First-principles data

[r²SCAN] NbAuSn2 (space group P3121): cell volume = 757.8 Å³, number of atoms in the cell = 36
[r2SCAN+rVV10] BaTiSe3 (space group C2221): cell volume (Z = 4) = 516.2 Å³
[MACE-MPA-0 (machine-learned potential)] ScCoBC (space group Pmm2): cell volume (24 atoms) = 264.4 Å³, volume per atom = 11.02 Å³
[PBE] Sc2HfCo (space group Cmcm, no. 63): cell volume (Z = 4) = 317.4 Å³, volume per atom = 19.84 Å³
[LDA] InGaAs2O8 (space group Immm): cell volume = 244.1 Å³, number of formula units Z = 2
[HSE06] ScAl3O6 (space group P-6m2, no. 187): cell volume = 100.9 Å³, number of formula units Z = 1, volume per atom = 10.09 Å³
[r²SCAN] Ta3VIr2 (space group Fmm2): cell volume (24 atoms) = 401.4 Å³
[GFN1-xTB (tight binding)] Ga6PNAs4 (space group Cm, no. 8): cell volume = 520.4 Å³, number of atoms in the cell = 24
[PBEsol] Ga6SbAs5 (space group P3m1, no. 156): cell volume = 284.3 Å³, number of formula units Z = 1
[r2SCAN+U] Cs3Ca2PuCl9 (space group P-3m1, no. 164): cell volume = 497.0 Å³, number of atoms in the cell = 15
[PET-OMat-S (machine-learned potential)] MgCd6S7 (space group R3m, no. 160): cell volume (hexagonal axes, 42 atoms) = 1080 Å³
[PBEsol] SnGeSi4 (space group Imm2): cell volume (12 atoms) = 271.0 Å³, volume per atom = 22.58 Å³
[HSE06] Cs2InI5 (space group P4/mmm, no. 123): cell volume (8 atoms) = 422.2 Å³, volume per atom = 52.77 Å³
[r²SCAN] Sr2InGa3S8 (space group P222, no. 16): cell volume = 341.7 Å³, number of atoms in the cell = 14, volume per atom = 24.41 Å³
[r²SCAN] Ti2WCu (space group P4/mmm, no. 123): cell volume = 60.97 Å³, number of atoms in the cell = 4
[r²SCAN] LiSr2NiN2 (space group Pmmm, no. 47): cell volume = 104.3 Å³, number of atoms in the cell = 6
[HSE06] Ca2Zn4AlSi3 (space group C222, no. 21): cell volume = 368.9 Å³, number of formula units Z = 2
[r2SCAN+rVV10] NaLi2Cu2S3 (space group R-3m, no. 166): cell volume (hexagonal axes, Z = 3) = 380.6 Å³, volume per atom = 15.86 Å³
[LDA] Hg3ZnSTe3 (space group R3m, no. 160): cell volume (hexagonal axes) = 694.1 Å³, number of formula units Z = 3
[r²SCAN] PtAu (space group R-3m, no. 166): cell volume (hexagonal axes) = 97.83 Å³, number of formula units Z = 3
[r2SCAN+SOC] TaZn2 (space group Fd-3m, no. 227): cell volume (24 atoms) = 348.6 Å³, volume per atom = 14.52 Å³
[PET-MAD-S 1.6 (machine-learned potential)] Tl2BrCl (space group P4/mmm): cell volume = 121.3 Å³, number of formula units Z = 1
[r²SCAN] Y2Sc3AlN6 (space group C2/m): cell volume = 288.2 Å³, number of formula units Z = 2
[PBEsol] pyrochlore lutetium titanate: cell volume (88 atoms) = 989.1 Å³